{"compound": "α-copper molybdate", "space_group": "P1̄", "method": "r²SCAN+U", "volume of the conventional unit cell [Å³]": 516.6, "number of formula units Z": 6}
{"compound": "ZrScN₂", "space_group": "P4/mmm", "method": "r²SCAN", "unit-cell volume [Å³]": 46.76, "number of formula units Z": 1, "volume per atom [Å³]": 11.69}
{"compound": "MgScPdNi", "space_group": "F-43m", "method": "DFT-LDA", "conventional cell volume (Z = 4) [Å³]": 240.5, "volume per atom [Å³]": 15.03}
{"compound": "ZnCdMn₂", "space_group": "Fm3̄m", "method": "r²SCAN", "volume of the unit cell [Å³]": 257.9, "number of formula units Z": 4}
{"compound": "β-barium orthotitanate", "method": "GGA-PBEsol", "cell volume V (Z = 4) [Å³]": 485.2, "volume per atom [Å³]": 17.33}
{"compound": "potassium gallium hydride", "space_group": "Pnma", "method": "r²SCAN", "cell volume V (24 atoms) [Å³]": 355.7, "volume per atom [Å³]": 14.82}
{"compound": "Cd4Te3Se", "space_group": "P-43m", "method": "GGA-PBE", "unit cell volume (8 atoms) [Å³]": 277.5}
{"compound": "CuScO₃", "space_group": "R3̄c", "method": "GGA-PBEsol", "volume of the conventional unit cell (hexagonal axes, Z = 6) [Å³]": 293.8}
{"compound": "LiGaSeS", "space_group": "I212121", "method": "r²SCAN", "unit cell volume (16 atoms) [Å³]": 345.2}
{"compound": "Pt₂Ti₂GeSi", "space_group": "P4̄m2", "method": "r²SCAN", "volume of the conventional unit cell [Å³]": 103.1, "number of atoms in the cell": 6, "volume per atom [Å³]": 17.18}
{"compound": "Rh₂MgSi₂", "space_group": "I4/mmm", "method": "r²SCAN", "unit cell volume (Z = 2) [Å³]": 155.4}
{"compound": "stannite Cu2CdGeSe4", "space_group": "I-42m", "method": "r²SCAN", "volume of the conventional unit cell [Å³]": 369.3, "number of formula units Z": 2}
{"compound": "Pd₂HgTe₃", "space_group": "P3̄m1", "method": "GGA-PBEsol", "unit-cell volume (12 atoms) [Å³]": 286.2, "volume per atom [Å³]": 23.85}
{"compound": "WCrN₂", "space_group": "Pmm2", "method": "GGA-PBEsol", "unit-cell volume [Å³]": 36.23, "number of formula units Z": 1}
{"compound": "VTaO4", "space_group": "Cmmm", "method": "PET-OMat-S (machine-learned potential)", "unit cell volume [Å³]": 138.4, "number of atoms in the cell": 12}
{"compound": "W₄V₂C₃N₃", "space_group": "P3m1", "method": "r²SCAN+D3(BJ)-ATM+SOC", "unit-cell volume (12 atoms) [Å³]": 117.6}
{"compound": "Sb₂AlNAs₂", "space_group": "I4̄m2", "method": "GGA-PBEsol", "cell volume V [Å³]": 280.9, "number of atoms in the cell": 12}
{"compound": "PbNiSc", "space_group": "P6̄2m", "method": "r²SCAN", "conventional cell volume (9 atoms) [Å³]": 166.1}
{"compound": "InY₃N₄", "space_group": "Cmmm", "method": "GGA-PBE", "unit cell volume (16 atoms) [Å³]": 229.8, "volume per atom [Å³]": 14.36}
{"compound": "Ir₄Cu₃O₁₂", "space_group": "Im3̄", "method": "r²SCAN+U", "unit cell volume [Å³]": 406.6, "number of formula units Z": 2}
{"compound": "ordered K₀.₄Na₀.₆I", "space_group": "I4/mmm", "method": "PET-MAD-S 1.6 (machine-learned potential)", "unit cell volume (20 atoms) [Å³]": 755.2}
{"compound": "Cu₂Nb₃Ti", "space_group": "P4mm", "method": "r²SCAN", "conventional cell volume [Å³]": 94.80, "number of atoms in the cell": 6}
{"compound": "Ga4AsSb3", "space_group": "Amm2", "method": "MS-PBEl", "cell volume [Å³]": 444.3, "number of formula units Z": 2}
{"compound": "MoMnBr₅", "space_group": "C222₁", "method": "r²SCAN+U+rVV10", "unit cell volume [Å³]": 824.6, "number of formula units Z": 4, "volume per atom [Å³]": 29.45}
{"compound": "MoCr₆Nb", "space_group": "P4/mmm", "method": "GGA-PBEsol", "unit cell volume [Å³]": 99.99, "number of atoms in the cell": 8}
{"compound": "violet tungsten oxide", "space_group": "P2/m", "method": "vdW-DF2", "unit cell volume (Z = 1) [Å³]": 940.7}
{"compound": "Ti₃ZrN₄", "space_group": "C2/m", "method": "GFN1-xTB (tight binding)", "unit-cell volume [Å³]": 149.9, "number of formula units Z": 2}
{"compound": "PtCo3SiGe3", "space_group": "Pm", "method": "DFT-LDA", "volume of the conventional unit cell [Å³]": 104.5, "number of atoms in the cell": 8, "volume per atom [Å³]": 13.07}
{"compound": "MgCaCs₂As₂", "space_group": "P4̄m2", "method": "PET-OMat-S (machine-learned potential)", "unit cell volume (6 atoms) [Å³]": 208.7}
{"compound": "Zn(NH₃)CO₃", "space_group": "Pna2₁", "method": "r²SCAN+rVV10", "unit-cell volume [Å³]": 364.7, "number of atoms in the cell": 36}
{"compound": "ZrHfSe₁₀", "space_group": "Amm2", "method": "r²SCAN+D3(BJ)", "volume of the unit cell [Å³]": 626.4, "number of formula units Z": 2}
{"compound": "AgNaRb₂Se₂", "space_group": "P6̄m2", "method": "r²SCAN+rVV10", "unit cell volume (Z = 1) [Å³]": 178.9}